compound & space group & case & functional & remark & result \\
\hline
As$_{3}$Ge$_{2}$Si & C2/m & - & r2SCAN+rVV10 & - & energy above the hull (EAH) 4 meV/atom; cohesive energy 3.76 eV per atom; density ρ 4.71 g/cm3 \\
AsRh$_{4}$Sc$_{3}$Te$_{3}$Ti & P$\bar{4}$2m & - & Meep, on r2SCAN with the gap of HSE06 & - & extinction ratio of the wire grid at 365 nm 50.6 dB; wire-grid polarizer transmittance at 365 nm 60 % \\
Hf$_{2}$Pt$_{2}$Sc & P4/mbm & - & r²SCAN & - & DOS(E$_{F}$) 0.77 per eV per atom \\
AuBr$_{6}$CuK & P1 & - & r2SCAN+rVV10 & - & energy above the hull (EAH) 72 meV/atom; cohesive energy 2.60 eV per atom; density ρ 4.59 g/cm3; formation enthalpy with spin-orbit coupling -0.625 eV per atom \\
A15 Mo3Ga & Pm-3n & - & r²SCAN & - & r2SCAN square-wire resistivity ρ (w = 8 nm, T = 300 K, any SOC correction included) 47.3 uOhm cm; Drude relaxation time at 300 K (r2SCAN, with any spin-orbit correction) 10.2 fs; electrical resistivity due to phonon scattering at 77 K in the Ziman approximation, using r2SCAN with any correction for spin-orbit interaction 2.86 uOhm cm; Drude plasma energy at the r2SCAN level, with any correction for the spin-orbit interaction 4.34 eV; (1/ρ)(dρ/dT) of the phonon-limited resistivity at 300 K in r2SCAN with any SOC correction 0.380 % per K; r2SCAN electrical resistivity anisotropy ratio (max/min, including any SOC correction) 1.00 \\
CS$_{3}$Sc$_{6}$ & P2$_{1}$/c & - & r²SCAN & - & calculated energy band gap 0.0 eV \\
TiTeSe$_{4}$ bilayer & - & - & r2SCAN+rVV10 & - & normal stiffness 52.2 GPa/nm; shear stiffness 16.7 GPa/nm; interlayer gap d$_{gap}$ (nucleus to nucleus) 2.939 angstrom \\
La2PdAl3 & R-3m & - & r²SCAN & - & Pd–Al nearest-neighbor distance 2.81 angstrom; La–Al nearest-neighbor distance 3.31 angstrom \\
Ba2MgInZn2Ga4 & C222 & -0.5% biaxial strain in the (001) plane & r²SCAN & - & lowest zone-centre optic mode frequency (negative when imaginary) 55.28 cm⁻¹ \\
magnesium cobalt sulfide (110) surface & Fd$\bar{3}$m & MgCoS$_{2}$ termination above S, from the bulk band edges & r²SCAN & - & E$_{vac}$ − E$_{CBM}$ 4.5 eV \\
Mg15ZnO16 & P4/mmm & - & r²SCAN & - & average volume per atom 9 A^3/atom \\
CuNaS$_{3}$Ti & Pnma & - & HSE06+SOC & - & intrinsic conductivity per unit relaxation time (σ/τ) at T = 600 K 0.0012 ×10¹⁸ per Ω m s; intrinsic conductivity per unit relaxation time (σ/τ) at T = 900 K 0.039 ×10¹⁸ per Ω m s \\
AlCa$_{3}$ & Pnma & - & r²SCAN & - & average volume per atom 35 A^3/atom \\
Al$_{9}$La$_{3}$Pt$_{2}$ & Immm & - & r²SCAN & - & 5d orbital population per La atom (occupied states) 2.4; DOS-weighted average of E − E$_{F}$ over occupied La 5d states -2.16 eV; 4f orbital population per La atom (occupied states) 0.1; DOS-weighted average of E − E$_{F}$ over occupied La 4f states -1.70 eV; 5d orbital population per Pt atom (occupied states) 9.0; DOS-weighted average of E − E$_{F}$ over occupied Pt 5d states -3.88 eV \\
MnTiVSe4 & Cm & at 300 K & r²SCAN & - & lattice thermal conductivity κ$_{L}$ of an individual 100 nm crystallite along the a axis 1.6 W/m·K; b-axis lattice thermal conductivity of a single 100 nm grain 3.1 W/m·K; grain-interior phonon thermal conductivity parallel to c at 100 nm grain size 2.1 W/m·K \\
SbScSeTe$_{2}$ & C2/m & neutral $\mathrm{Te_{Se}}$ (next to 6 Sb), 30-atom supercell & DFT-LDA & - & N(E) within ~0.4 eV of E$_{F}$ 0.217 states/eV per atom \\
CaZnGe2O6 & C2/c & - & r²SCAN & - & one-dimensional rms displacement of Ca atoms at 298 K 0.088 angstrom; one-dimensional rms displacement of Zn atoms at 298 K 0.091 angstrom; one-dimensional rms displacement of Ge atoms at 298 K 0.074 angstrom; one-dimensional rms displacement of O atoms at 298 K 0.097 angstrom \\
magnesium tetraphosphide & P2$_{1}$/c & temp. 300 K & r²SCAN & - & lattice thermal conductivity κ$_{L}$ 7.7 W/m·K; isotopically pure lattice thermal conductivity 7.7 W/m·K; κ$_{L}$ at 100 nm grain size 4.8 W/m·K; thermal diffusivity due to phonons 4.4 mm²/s; isochoric heat capacity Cv 1.76 MJ/(m³ K); heat-capacity-weighted anharmonic linewidth (% of frequency) 1.1 \\
amorphous Si76Zr24 oxide & - & - & r2SCAN+rVV10 & a learned potential made the glass; the cells have voids & specific heat capacity in the harmonic approximation at 500 K 0.801 J/g·K; specific heat capacity in the harmonic approximation at 600 K 0.849 J/g·K \\
PrCo2B2 & I4/mmm & - & r²SCAN & - & average volume per atom 13 A^3/atom \\
Ag$_{2}$CoF$_{6}$Zn & P2$_{1}$/c & - & r2SCAN+U & without LO-TO splitting & highest-frequency Γ mode without LO–TO splitting 505 cm⁻¹ \\
HfTi2Pd4Sb4 & I-42m & (101) surface, ending in Pd over TiSb, from the bulk band edges & r²SCAN & - & surface ionisation energy 4.4 eV \\
SSeTi & R3m & - & r2SCAN+rVV10 & - & E$_{exf}$ 18.5 meV/Å²; exfoliation energy E$_{exf}$ 65 meV/atom; exfoliation energy from a more stable stacking 21.2 meV/Å²; N(E$_{F}$) of the monolayer 0.13 per eV per atom; single-layer band overlap 0.06 eV \\
Na4AgF5 & Immm & S on F's site, site 2d at 0.5 0 0.5, in the growth that favours it most & r2SCAN with HSE06 band edges & further charges may be stable & ΔH$_{f}$ (E$_{F}$ = E$_{VBM}$ + E$_{g}$/2) 3.89 eV \\